DFT results

crystal  symmetry  system  functional  electron effective mass [m0]
SnAt2  P63mc  sheet, 3 layers  r2SCAN+rVV10  0.18
C16H13ClOS  Cc  -  r2SCAN+rVV10  6.20
B5PAsSb3  R3m  -  SCAN+rVV10  0.31
Cu3Mo2O8(OH)2  P-1  -  r2SCAN meta-GGA  6.90
manganese(II) phosphate  P21/c  -  r2SCAN+U  0.52
Rb2SmAcTe4  P2/m  -  r2SCAN+rVV10  0.55
Li2Sr2AsP  P-6m2  -  r2SCAN meta-GGA  0.47
SnSi3CGe3  Pmm2  -  HLE17  0.09
Ac2ZnRhO6  P21/c  -  r2SCAN meta-GGA  11.00
PbGeSeO6  P312  -  HSE06 hybrid DFT  0.41
NaAsF4  P21/c  -  r2SCAN+rVV10  3.30
Cs5(AsO4)F2  Amm2  -  r2SCAN+rVV10  0.53
Rb2TcH9  P-62m  -  r2SCAN meta-GGA  3.30
InCdBiBr4Cl2  C2  -  EV93  1.12
NaLi6TaO6  R-3m  -  r2SCAN meta-GGA  0.76
Mg2NH  I41/amd  -  r2SCAN meta-GGA  0.35
Cs3TlFe2Cl8  C2  -  r2SCAN+U+rVV10  12.00
Sr2BiScO6  P21/c  -  r2SCAN meta-GGA  0.69
palladium pyrophosphate  C2/c  -  r2SCAN meta-GGA  1.50
Sc2In3PuTe6  C2/m  -  r2SCAN+rVV10  6.70
Sr3SiP4  Pnma  -  r2SCAN meta-GGA  1.30
Cu2In2STe3  C2  -  HSE06 hybrid DFT  0.10
AcCmV2O8  I-4m2  -  r2SCAN meta-GGA  1.20
Rb6ICl5  P-62m  -  r2SCAN+rVV10  0.42